Calculated properties

At the DFT-r2SCAN level, tetragonal Co2 Hf2 Pt1 (space group P4/mbm) shows an absolute local spin moment on Co including SOC of 1.06 μ_B and a net spin magnetic moment including spin–orbit interaction of 1.53 μB per formula unit.

According to r²SCAN+U+rVV10, rhombohedral F2 Hg1 Mn1 (space group R-3m) has an absolute local spin moment on Mn including SOC of 4.28 μ_B and a net spin magnetic moment including spin–orbit interaction of 5.00 μB per formula unit.

At the DFT-r2SCAN level, orthorhombic La1 Np1 O2 Te1 (space group Cmcm) shows an absolute local spin moment on Np including SOC of 3.17 μ_B and a net spin magnetic moment including spin–orbit interaction of 3.88 μB per formula unit.

At the DFT-r2SCAN level, monoclinic Ag1 Ge2 Hg1 O6 (space group C2/c) shows an absolute local spin moment on Ag including SOC of 0.43 μ_B.

At the r²SCAN+U level, Rb3AcNp2O9 (space group P-3m1) shows an absolute local spin moment on Np including SOC of 1.01 μ_B.

According to r²SCAN+rVV10, FrYbMnSe3 (space group Cmcm) has an absolute local spin moment on Yb including SOC of 0.47 μ_B, an absolute local spin moment on Mn including SOC of 4.07 μ_B and a net spin magnetic moment including spin–orbit interaction of 4.10 μB per formula unit.

According to DFT-r2SCAN, monoclinic Bi1 Ir1 O4 (space group P21/c) has an absolute local spin moment on O including SOC of 0.04 μ_B.

According to DFT-r2SCAN, tetragonal Cu2 F8 La1 Tl1 (space group I422) has an absolute local spin moment on Cu including SOC of 0.76 μ_B and a net spin magnetic moment including spin–orbit interaction of 2.00 μB per formula unit.

According to DFT-r2SCAN, orthorhombic Fe1 N3 Np2 (space group Immm) has an absolute local spin moment on Fe including SOC of 2.16 μ_B, an absolute local spin moment on Np including SOC of 2.68 μ_B, an absolute local spin moment on N including SOC of 0.14 μ_B and a net spin magnetic moment including spin–orbit interaction of 4.00 μB per formula unit.

At the r²SCAN+rVV10 level, Cs2PaI5Cl (space group I4mm) shows an absolute local spin moment on Pa including SOC of 0.87 μ_B.

According to DFT-r2SCAN, Ra3Gd2MoO9 (space group P-3m1) has an absolute local spin moment on Gd including SOC of 6.77 μ_B and a net spin magnetic moment including spin–orbit interaction of 13.94 μB per formula unit.

At the r²SCAN+U+rVV10 level, monoclinic Ag1 Cl4 Mn1 Tl1 (space group P21/m) shows an absolute local spin moment on Mn including SOC of 4.30 μ_B.

At the DFT-r2SCAN level, monoclinic Cu1 Li2 O4 Pt1 (space group P2/m) shows an absolute local spin moment on Cu including SOC of 0.63 μ_B.

At the r²SCAN+U level, tetragonal Co1 O6 Sb1 Sr2 (space group I4/mmm) shows an absolute local spin moment on Co including SOC of 2.98 μ_B.

According to r²SCAN+U, orthorhombic F9 Na1 Np2 (space group Pnma) has an absolute local spin moment on Np including SOC of 2.51 μ_B and a net spin magnetic moment including spin–orbit interaction of 5.74 μB per formula unit.

At the DFT-r2SCAN level, tetragonal Hf1 Nb1 Ni2 Si4 (space group P4mm) shows an absolute local spin moment on Ni including SOC of 0.45 μ_B and a net spin magnetic moment including spin–orbit interaction of 1.19 μB per formula unit.